First-principles data

ZnAl<sub>2</sub>O<sub>4</sub> spinel (Fd-3m), Zn<sub>Al</sub> by r²SCAN with HSE06 band edges (remark: further charges may be stable) -> transition level above valence band (0/-1) 1.88 eV, transition level below conduction band (0/-1) 4.11 eV
Dy2ZnS4 (Pnma), Zn vacancy by r²SCAN with HSE06 band edges (remark: 4f levels left out) -> transition level above valence band (-1/-2) 1.05 eV, transition level below conduction band (-1/-2) 2.27 eV
monoclinic HfO2 (P21/c), Al on Hf's site next to Mg on Hf's site by PBE0 (remark: the host may rearrange around Al_Hf–Mg_Hf(0); the host may rearrange around Al_Hf–Mg_Hf(-1)) -> transition level above valence band (0/-1) 1.23 eV
ordered Mg<sub>0.2</sub>Cd<sub>0.8</sub>S (I-4), V<sub>Cd</sub> by r²SCAN+rVV10 with HSE06 band edges (remark: further charges may be stable) -> transition level above valence band (+2/0) 0.71 eV, transition level below conduction band (+2/0) 1.87 eV, transition level above valence band (-1/-2) 1.43 eV, transition level below conduction band (-1/-2) 1.15 eV
Al1 Ge1 P1 Sr2 (P2<sub>1</sub>/m), N<sub>Ge</sub> by r²SCAN+rVV10 with HSE06 band edges -> transition level above valence band (+1/0) 0.48 eV, transition level below conduction band (+1/0) 0.21 eV, transition level above valence band (0/-1) 0.56 eV, transition level below conduction band (0/-1) 0.12 eV
Bi6 O15 P2 Zn1 (C2), Cl<sub>O</sub>, 4c (0.07, 0.91, 0.71) by r²SCAN with HSE06 band edges (remark: further charges may be stable) -> transition level above valence band (+1/0) 3.13 eV, transition level below conduction band (+1/0) 0.92 eV
CdBeTe2 (I-42d), Be vacancy by r²SCAN+rVV10 with HSE06 band edges (remark: further charges may be stable) -> transition level above valence band (+2/+1) 0.10 eV, transition level below conduction band (+2/+1) 2.63 eV, transition level above valence band (+1/-1) 0.19 eV, transition level below conduction band (+1/-1) 2.54 eV, transition level above valence band (-1/-2) 0.62 eV, transition level below conduction band (-1/-2) 2.11 eV
Ag2 Ba1 Mg1 O8 V2 (P-3), Vac<sub>V</sub> by HSE06 hybrid DFT -> transition level above valence band (0/-1) 2.12 eV, transition level below conduction band (0/-1) 2.31 eV, transition level above valence band (-1/-3) 2.35 eV, transition level below conduction band (-1/-3) 2.07 eV, transition level above valence band (-3/-4) 2.66 eV, transition level below conduction band (-3/-4) 1.77 eV
BaSn(PO4)2 (C2/m), N on O's site, site 8j at 0.02 0.26 0.31 by HSE06 hybrid DFT -> transition level above valence band (0/-1) 2.61 eV, transition level below conduction band (0/-1) 3.33 eV
Bi4Ge3O12 (I-43d), Sn on Bi's site by r²SCAN with HSE06 band edges -> transition level above valence band (+1/0) 2.16 eV, transition level below conduction band (+1/0) 2.79 eV, transition level above valence band (0/-1) 2.37 eV, transition level below conduction band (0/-1) 2.59 eV
RhSbP (P21/c), O on P's site by r²SCAN with HSE06 band edges -> transition level above valence band (+1/0) 0.43 eV, transition level below conduction band (+1/0) 0.30 eV, transition level above valence band (0/-1) 0.44 eV, transition level below conduction band (0/-1) 0.29 eV
Cd3ZnTe4 (I-42m), Cd vacancy, site 2a at 0 0 0 by r²SCAN+rVV10 with HSE06 band edges -> transition level above valence band (+2/0) 0.15 eV, transition level below conduction band (+2/0) 1.56 eV, transition level above valence band (0/-1) 0.27 eV, transition level below conduction band (0/-1) 1.44 eV, transition level above valence band (-1/-2) 0.42 eV, transition level below conduction band (-1/-2) 1.29 eV
Ge3 S2 Se1 (P2<sub>1</sub>/m), V<sub>Ge</sub>, 2e site (0.26, 0.25, 0.49) by r²SCAN+rVV10 with HSE06 band edges -> transition level above valence band (0/-1) 0.02 eV, transition level below conduction band (0/-1) 0.88 eV, transition level above valence band (-1/-2) 0.07 eV, transition level below conduction band (-1/-2) 0.83 eV
Zn4P6N12S (I-43m), C on N's site by r²SCAN with HSE06 band edges -> transition level above valence band (+1/0) 0.53 eV, transition level below conduction band (+1/0) 5.29 eV, transition level above valence band (0/-1) 2.51 eV, transition level below conduction band (0/-1) 3.31 eV
monoclinic ZrO<sub>2</sub> (P2<sub>1</sub>/c), Y<sub>Zr</sub>-Sr<sub>Zr</sub> complex by r2SCAN meta-GGA (remark: the host may rearrange around Sr_Zr–Y_Zr(-1)) -> transition level above valence band (-1/-3) 0.90 eV
ordered Hg<sub>0.5</sub>Zn<sub>0.5</sub>Te (P-4m2), V<sub>Zn</sub> by r²SCAN+rVV10 with HSE06 band edges (remark: further charges may be stable) -> transition level above valence band (0/-2) 0.13 eV, transition level below conduction band (0/-2) 0.84 eV
As4 Ge1 Na8 (Fd-3m), V<sub>Na</sub>, 16c (0, 0, 0) by r²SCAN with HSE06 band edges (remark: further charges may be stable) -> transition level above valence band (+3/0) 0.09 eV, transition level below conduction band (+3/0) 0.61 eV, transition level above valence band (0/-1) 0.38 eV, transition level below conduction band (0/-1) 0.32 eV
O4 V1 Y1 (Cmcm), Co<sub>Y</sub> by HSE06 hybrid DFT -> transition level above valence band (+2/+1) 0.10 eV, transition level below conduction band (+2/+1) 4.78 eV, transition level above valence band (+1/0) 0.34 eV, transition level below conduction band (+1/0) 4.54 eV, transition level above valence band (0/-1) 1.97 eV, transition level below conduction band (0/-1) 2.91 eV
Mg3 N4 Si1 Sr1 (I4<sub>1</sub>/a), C<sub>N</sub>, Wyckoff site 16f, x = 0.05, y = 0.08, z = 0.2 by HSE06 hybrid DFT -> transition level above valence band (+1/0) 0.83 eV, transition level below conduction band (+1/0) 2.93 eV, transition level above valence band (0/-1) 1.47 eV, transition level below conduction band (0/-1) 2.29 eV
Ca1 Hf1 O7 Ti2 (P-1), Nb<sub>Hf</sub>, Wyck. 2i, x/a = 0.5, y/b = 0.76, z/c = 0.97 by DD-RSH-CAM (remark: further charges may be stable) -> transition level above valence band (+1/0) 4.11 eV
Ba3In4O9 (R32), O vacancy, site 9d at 0.46 0 0 by r²SCAN with HSE06 band edges (remark: further charges may be stable; The perfect crystal gains by a distortion that a defect or a carrier set off in another calculation, so it is probably unstable at 0 K, and these numbers are for the undistorted form) -> transition level above valence band (+2/+1) 2.65 eV, transition level below conduction band (+2/+1) 0.43 eV, transition level above valence band (+1/0) 2.69 eV, transition level below conduction band (+1/0) 0.39 eV
beta-Ga2O3 (C2/m), N on O's site by HSE06 hybrid DFT -> transition level above valence band (+4/+2) 0.97 eV, transition level below conduction band (+4/+2) 3.21 eV, transition level above valence band (+2/+1) 1.22 eV, transition level below conduction band (+2/+1) 2.96 eV, transition level above valence band (+1/0) 1.61 eV, transition level below conduction band (+1/0) 2.58 eV
Al2 S4 Sr1 (Fddd), N<sub>S</sub>, Wyck. 32h, x/a = 0.01, y/b = 0.35, z/c = 0.5 by r²SCAN with HSE06 band edges -> transition level above valence band (0/-1) 1.46 eV, transition level below conduction band (0/-1) 3.35 eV
As1 Cu1 Sr1 (P6<sub>3</sub>/mmc), Sr<sub>Cu</sub> by HSE06 hybrid DFT (remark: further charges may be stable) -> transition level above valence band (+1/0) 0.51 eV, transition level below conduction band (+1/0) 0.03 eV
β-AlF<sub>3</sub>, Li<sub>i</sub> by HSE06 hybrid DFT -> transition level above valence band (+1/0) 9.46 eV, transition level below conduction band (+1/0) 0.79 eV
orthorhombic GeS, Li<sub>Ge</sub> by r²SCAN+rVV10 with HSE06 band edges -> transition level above valence band (0/-1) 0.05 eV, transition level below conduction band (0/-1) 1.64 eV
Ga1 N4 P1 Zn2 (I-4), Eu<sub>Zn</sub>, 2c (0, 0.5, 0.25) by r²SCAN with HSE06 band edges -> transition level above valence band (+1/0) 1.88 eV, transition level below conduction band (+1/0) 2.00 eV
3C-AlN, C<sub>N</sub> by r²SCAN with HSE06 band edges -> transition level above valence band (0/-1) 2.09 eV, transition level below conduction band (0/-1) 2.46 eV
ordered Hf<sub>0.5</sub>Zr<sub>0.5</sub>O<sub>2</sub> (P2<sub>1</sub>), Zr<sub>i</sub> by HSE06 hybrid DFT (remark: further charges may be stable) -> transition level above valence band (+3/+2) 3.84 eV, transition level below conduction band (+3/+2) 1.90 eV, transition level above valence band (+2/+1) 3.84 eV, transition level below conduction band (+2/+1) 1.90 eV
K2Mg2AsP (P4mm), Ba on K's site, site 1b at 0.5 0.5 0.28 by HSE06 hybrid DFT -> transition level above valence band (+1/0) 2.24 eV, transition level below conduction band (+1/0) 0.03 eV
Ge1 H3 K1 (P2<sub>1</sub>/m), Al<sub>Ge</sub> by r²SCAN with HSE06 band edges -> transition level above valence band (+1/0) 1.94 eV, transition level below conduction band (+1/0) 1.18 eV, transition level above valence band (0/-1) 2.12 eV, transition level below conduction band (0/-1) 0.99 eV
As1 S1 (Pbcn), Cl<sub>S</sub>, 8d site (0.13, 0.12, 0.45) by r²SCAN+rVV10 with HSE06 band edges (remark: further charges may be stable) -> transition level above valence band (+1/-1) 0.90 eV, transition level below conduction band (+1/-1) 0.31 eV